Calculated properties

AgGaTe2 (I-42d) by r2SCAN => lattice thermal conductivity in its best direction at 300 K by the Boltzmann equation in r2SCAN 1.75 W/(m K)